Calculated properties

PET-OMat-S (machine-learned potential) run on HgCd2Zn3Te6 (space group P3m1) finished: formation energy = -0.40 eV atom⁻¹
HSE06 hybrid DFT run on MgScCu2 (space group Fm-3m, cubic) finished: frequency of the lowest Γ-point optical mode (negative values denote imaginary frequencies) = 92.06 cm-1
GFN1-xTB (tight binding) run on SnSi6C (space group P-42m, tetragonal) (remark: without LO-TO splitting) finished: highest optical phonon frequency at Γ = 474 cm-1
r²SCAN+rVV10 run on Fr3BiO4 (space group P-1) finished: mean Bader effective charge QB of Fr = 0.85 e, mean Bader effective charge QB of Bi = 2.35 e, mean Bader effective charge QB of O = -1.22 e
r²SCAN+rVV10 run on NaTlThCl6 (space group P-31c, trigonal) finished: average volume per atom = 32.1 Å³ per atom
r²SCAN+rVV10 run on tetragonal YSi2(001)/Sb2Se3(100) (remark: this method failed a lab check: work of separation) finished: work of separation per unit area = 0.65 J m⁻²
r²SCAN+rVV10 run on Ca(SH)I (space group P63mc, hexagonal) finished: Ca-site Vzz = 1.57 ×10²¹ V/m², ηQ(Ca) = 0.00, Ca NQCC (absolute value) = 1.55 MHz, highest ν_NQR(Ca) = 0.332 MHz, H-site Vzz = 2.20 ×10²¹ V/m², ηQ(H) = 0.00
r²SCAN with hybrid band edges run on GaN channel with an amorphous Al0.8Mg0.2O1.4 dielectric (remark: a learned potential made the glass) finished: ΔEv (GaN relative to Al0.8Mg0.2O1.4) = 1.39 eV
r²SCAN+U run on CrNbO4 (chromium orthoniobate) (space group Pbcn, orthorhombic) finished: Cr-site Vzz = 1.74 ×10²¹ V/m², ηQ(Cr) = 0.92, Cr NQCC (absolute value) = 6.30 MHz, highest ν_NQR(Cr) = 3.57 MHz, Nb-site Vzz = 11.6 ×10²¹ V/m², ηQ(Nb) = 0.31
r2SCAN meta-GGA run on Zr2TiAl (space group Fm-3m, cubic), (111) surface plane, half a plane of Al termination above Zr finished: average surface stress (fxx + fyy)/2 (positive in tension) = 2.4 N/m
MS0 run on Nb5Ir4Pd (space group P4/mmm, tetragonal), -1% uniaxial strain along [001] finished: density of states within about 0.2 eV of the Fermi energy = 0.776 states/eV per atom
r2SCAN meta-GGA run on La4YN5 (space group I4, tetragonal) (remark: without LO-TO splitting) finished: highest optical phonon frequency at Γ = 422 cm-1